Computed values

## SnVO3F in P21
r2SCAN+rVV10 results
net moment: 0.00 μB per atom